| formula | space group | method | remark | result |
|---|---|---|---|---|
| Mg4SnTe5 | Immm, #71 | HSE | - | volume of the conventional unit cell (Z = 2) 548.2 Å³ |
| bismuth antimonide (BiSb) | R3m, #160 | HSE06+D3 | - | unit cell volume (hexagonal axes, 6 atoms) 186.1 Å³; volume per atom 31.02 Å³ |
| K2Fe2SnSi5O16 | P1, #1 | r²SCAN+U | - | volume of the unit cell 395.2 Å³; number of formula units Z 1 |
| NH4C2HO4N6 | P21/c, #14 | r²SCAN+rVV10 | - | unit cell volume (Z = 4) 647.3 Å³; volume per atom 8.990 Å³ |
| Y2Al3N5 | I4/mmm, #139 | GGA-PBE | - | unit cell volume 231.2 Å³; number of formula units Z 2 |
| ordered Ga0.5Al0.5As | P3m1, #156 | GGA-PBE | - | unit cell volume (8 atoms) 189.1 Å³; volume per atom 23.64 Å³ |
| ordered Ge0.875Si0.125 | Cm, #8 | PET-OMat-S (machine-learned potential) | - | cell volume (16 atoms) 374.7 Å³ |
| Zr3Nb2BeSi3 | P63/mcm | r²SCAN | - | unit-cell volume (Z = 2) 299.3 Å³ |
| LiIrAs2O6 | R3, #146 | GGA-PBEsol | doubtful: two programs disagree under PBEsol | cell volume V (hexagonal axes) 355.9 Å³; number of atoms in the cell 30 |
| ordered AlP0.4As0.4Sb0.2 | C2, #5 | GGA-PBEsol | - | volume of the conventional unit cell 459.7 Å³; number of atoms in the cell 20 |
| GaB2Sb3 | Imm2, #44 | GGA-PBEsol | - | volume of the conventional unit cell 250.5 Å³; number of formula units Z 2 |
| RbAsF4 | C2, #5 | r²SCAN | - | volume of the unit cell 223.2 Å³; number of formula units Z 2; volume per atom 18.60 Å³ |
| CaTi2O5 | C2/m, #12 | r²SCAN | - | unit-cell volume 362.6 Å³; number of formula units Z 4 |
| Sc11Ir4 | Fm-3m | r²SCAN | - | unit cell volume (120 atoms) 2380 Å³ |
| CsAlTe2 | C2/c, #15 | HSEsol | - | conventional cell volume 640.5 Å³; number of atoms in the cell 16; volume per atom 40.03 Å³ |
| Fe2Co5Si | Pbam, #55 | r²SCAN | - | volume of the unit cell 175.7 Å³; number of formula units Z 2; volume per atom 10.98 Å³ |
| Cs5KBi2 | P-6m2 | r²SCAN+rVV10 | - | volume of the unit cell 433.3 Å³; number of formula units Z 1; volume per atom 54.16 Å³ |
| LaLu3O4Cl4 | I4mm | GGA-PBE | doubtful | cell volume (24 atoms) 466.5 Å³ |
| LiPbSi | P63/mmc | r²SCAN | - | volume of the unit cell 127.0 Å³; number of formula units Z 2 |
| tungsten digermanide (WGe2) | I4/mmm, #139 | GGA-PBEsol | - | unit cell volume 89.57 Å³; number of atoms in the cell 6 |
| PbGeSi2O8 | P3m1 | r²SCAN | - | unit cell volume 253.0 Å³; number of atoms in the cell 12 |
| TlAl3As4 | I-42m | r²SCAN+rVV10 | - | volume of the conventional unit cell 388.0 Å³; number of atoms in the cell 16; volume per atom 24.25 Å³ |
| In2V2Te5 | P-6m2 | r²SCAN+rVV10 | - | volume of the unit cell 270.8 Å³; number of atoms in the cell 9 |
| ZnSnS3 | R3c, #161 | PET-OMat-S+D3(BJ) (machine-learned potential) | - | volume of the unit cell (hexagonal axes) 601.9 Å³; number of formula units Z 6 |
| Ag8CuNi | Cmmm, #65 | HISS | - | cell volume V (Z = 2) 327.4 Å³ |
| K3Ag3As2 | R-3m, #166 | r²SCAN+rVV10 | - | volume of the unit cell (hexagonal axes, 24 atoms) 643.2 Å³ |
| In | I4/mmm | PBE+D3 | - | conventional cell volume (2 atoms) 53.40 Å³ |
| defect chalcopyrite zinc gallium selenide | - | r²SCAN+rVV10 | - | unit cell volume (14 atoms) 332.1 Å³ |
| Li2CuGeO4 | P4/nmm, #129 | r²SCAN | - | unit cell volume (Z = 2) 185.6 Å³; volume per atom 11.60 Å³ |
| TaW2Co | Fm-3m, #225 | GGA-PBEsol | not the ground state | cell volume V (16 atoms) 238.1 Å³ |
| Sn2HfSiO8 | C2/m, #12 | DFT-LDA | - | conventional cell volume 257.1 Å³; number of formula units Z 2 |
| C8H2F4O4 | C2/m, #12 | SevenNet-0+D3(BJ) (machine-learned potential) | doubtful: it relaxed to a cell whose proportions differ from the given one's by over 8% | cell volume (36 atoms) 487.3 Å³ |